Simulation summary

Formula  Symmetry  Case  Functional  Result
trigonal BiTa2K3O9  #164  -  MACE-MPA-0 (machine-learned potential)  lowest ω_opt(Γ) (< 0 if imaginary) 117.0 cm^-1
rhombohedral Sc2SbS  #160  -  PET-MAD-S 1.6 (machine-learned potential)  lowest ω_opt(Γ) (< 0 if imaginary) 157.2 cm^-1
monoclinic MoSSe  #8  (100)-plane biaxial strain: +2.25%  HSE06+D3(BJ)  lowest ω_opt(Γ) (< 0 if imaginary) 123.6 cm^-1
orthorhombic Al3Cu2AgZrSc2  #38  -  PBEsol  lowest ω_opt(Γ) (< 0 if imaginary) 120.5 cm^-1; electron-phonon coupling parameter 0.392; electronic mean free path ℓ at room temperature 3.909 nm
orthorhombic GaAu2Y2  #65  -  HSE06  lowest ω_opt(Γ) (< 0 if imaginary) 70.15 cm^-1
hexagonal Al3CuLa3Si2  #189  -  HSE06  lowest ω_opt(Γ) (< 0 if imaginary) 84.73 cm^-1
KRhF6  R-3  at 20 GPa  HSE06  lowest ω_opt(Γ) (< 0 if imaginary) -520.1 cm^-1
trigonal LuKSe2  #164  (10-10)-plane biaxial strain: +2%  r2SCAN  lowest ω_opt(Γ) (< 0 if imaginary) 72.67 cm^-1; average high-frequency dielectric constant 4.905; zero-frequency electronic refractive index (directional average) 2.215
W2AlGaS8  Cm  +2.25% shear strain between [010] and [100]  r2SCAN  lowest ω_opt(Γ) (< 0 if imaginary) 83.73 cm^-1
Hg2AsI2  P-1  on the lattice of Hg2SbI2  PET-OMat-S+D3(BJ) (machine-learned potential)  lowest ω_opt(Γ) (< 0 if imaginary) 25.85 cm^-1
KHf2N3  P-3m1  -  PET-OMat-S (machine-learned potential)  lowest ω_opt(Γ) (< 0 if imaginary) 63.01 cm^-1; average lattice thermal conductivity at room temperature 13.77 W/(m K); lattice thermal conductivity perpendicular to the c axis at room temperature 18.64 W/(m K); c-axis κ_lat at room temperature 4.024 W/(m K); lattice thermal conductivity (κxx + κyy + κzz)/3 at room temperature with one isotope per element 14.10 W/(m K)
LaCeIr2Ga6  Amm2  +2% biaxial strain in the (001) plane, other dimensions held  PBEsol  lowest ω_opt(Γ) (< 0 if imaginary) 43.37 cm^-1
tetragonal AuAgPt2Zr8  #139  -  EAM (force field)  lowest ω_opt(Γ) (< 0 if imaginary) 52.94 cm^-1
hexagonal MoRu4Nb  #187  -  PBEsol  lowest ω_opt(Γ) (< 0 if imaginary) 104.9 cm^-1; phonon-limited basal-plane resistivity at room temperature 21.48 μΩ-cm; phonon-induced electrical resistivity in the c direction at room temperature 9.921 μΩ-cm; electron-phonon coupling parameter 0.306; electronic mean free path ℓ at room temperature 10.09 nm
MgHf2Pt2  Immm  -  PET-OMat-S (machine-learned potential)  lowest ω_opt(Γ) (< 0 if imaginary) 77.19 cm^-1
triclinic Hg4Pb2Se3S3  #1  (001)-plane biaxial strain: +3%  PBEsol  lowest ω_opt(Γ) (< 0 if imaginary) 16.73 cm^-1; average high-frequency dielectric constant 9.420; zero-frequency electronic refractive index (directional average) 3.069
monoclinic GaAlSb2O8  #3  (001)-plane biaxial strain: -1%  PBEsol  lowest ω_opt(Γ) (< 0 if imaginary) 168.5 cm^-1; average high-frequency dielectric constant 4.423; zero-frequency electronic refractive index (directional average) 2.103
monoclinic MgSnO3 (magnesium metastannate)  #11  -  rigid-ion Morse (force field)  lowest ω_opt(Γ) (< 0 if imaginary) 95.05 cm^-1
Sr2ZnO3  Pnma  +2% biaxial strain in the (100) plane  PBEsol  lowest ω_opt(Γ) (< 0 if imaginary) 58.19 cm^-1; average high-frequency dielectric constant 4.167; zero-frequency electronic refractive index (directional average) 2.041
CoPdO2 delafossite  -  (0001)-plane biaxial strain: -1.2%  HSE06  lowest ω_opt(Γ) (< 0 if imaginary) 172.2 cm^-1
hexagonal W2C3  #194  at the lattice parameters of W2N3  HSE06+D3(BJ)  lowest ω_opt(Γ) (< 0 if imaginary) -40.80 cm^-1
monoclinic Ag2KCsO4  #5  (001)-plane biaxial strain: -2%  PBEsol  lowest ω_opt(Γ) (< 0 if imaginary) 58.04 cm^-1; average high-frequency dielectric constant 3.946; zero-frequency electronic refractive index (directional average) 1.987
monoclinic Sb3AlN3As  #6  -  PET-MAD-S 1.6 (machine-learned potential)  lowest ω_opt(Γ) (< 0 if imaginary) 46.97 cm^-1
monoclinic Ga2Mg2CaN4  #8  at the lattice parameters of CaMg2Al2N4  r2SCAN  lowest ω_opt(Γ) (< 0 if imaginary) 112.1 cm^-1; average high-frequency dielectric constant 5.347; zero-frequency electronic refractive index (directional average) 2.312